Computed values

crystal, space group, method, Curie temperature (Tc) [K], MFA critical temperature Tc [K], Weiss temperature θW [K], magnon bandwidth [meV], spin-wave stiffness constant D [meV Å²], exchange stiffness parameter [pJ/m]
rhombohedral CoW₃(PO₄)₆, R3, r2SCAN+U, 5.4, 9.0, -6.4, 5.2, 39, 0.03